Within r2SCAN, orthorhombic Pt₂MnGe [Cmcm] is found to have a density of states at the Fermi level with spin-orbit coupling of 0.26 per eV per atom.
Within r2SCAN+rVV10, orthorhombic La₅Si₂Te₂ [Cmce] is found to have a density of states at the Fermi level with spin-orbit coupling of 0.51 per eV per atom.
Pd14BiSb [P4/mmm] was studied in r2SCAN, where its density of states at the Fermi level with spin-orbit coupling equals 0.80 per eV per atom.
Within r2SCAN, orthorhombic Ba₄AlSn₃ [Pmm2] is found to have a density of states at the Fermi level with spin-orbit coupling of 0.40 per eV per atom.
orthorhombic Ti₆Ru₅Ir [Immm] was studied in r2SCAN, where its density of states at the Fermi level with spin-orbit coupling equals 0.24 per eV per atom and its cohesive energy including spin-orbit coupling equals 6.26 eV per atom.
Within r2SCAN+rVV10, monoclinic Tl₃CrSn₂Te₆ [C2/m] is found to have a density of states at the Fermi level with spin-orbit coupling of 0.37 per eV per atom.
Within r2SCAN, orthorhombic Ti₅Rh₆Au [Immm] is found to have a density of states at the Fermi level with spin-orbit coupling of 0.68 per eV per atom.
Within r2SCAN, rhombohedral Cs₂PaTe₃O₁₂ [R-3m] is found to have a density of states at the Fermi level with spin-orbit coupling of 0.08 per eV per atom.
Within r2SCAN, monoclinic SrPd₂Sb₂ [P2₁/m] is found to have a density of states at the Fermi level with spin-orbit coupling of 0.41 per eV per atom.
Within r2SCAN, Hf2GeN [P63/mmc] is found to have a density of states at the Fermi level with spin-orbit coupling of 0.34 per eV per atom.
Zr6PtBi [Pm-3] was studied in r2SCAN, where its density of states at the Fermi level with spin-orbit coupling equals 0.53 per eV per atom.
Within r2SCAN, Hf10NiSnSb4 [I422] is found to have a density of states at the Fermi level with spin-orbit coupling of 0.61 per eV per atom.
Within r2SCAN, monoclinic V₂CoPt₈ [C2/m] is found to have a density of states at the Fermi level with spin-orbit coupling of 0.78 per eV per atom and a cohesive energy including spin-orbit coupling of 5.36 eV per atom.
monoclinic Y₃FeTe [P2₁/m] was studied in r2SCAN+rVV10, where its density of states at the Fermi level with spin-orbit coupling equals 0.72 per eV per atom.
rhombohedral La₃Ni₆Rh₂Pt [R-3m] was studied in r2SCAN, where its density of states at the Fermi level with spin-orbit coupling equals 0.70 per eV per atom and its cohesive energy including spin-orbit coupling equals 4.97 eV per atom.
Within r2SCAN, monoclinic TiTa₂Te₄ [C2/m] is found to have a density of states at the Fermi level with spin-orbit coupling of 0.33 per eV per atom.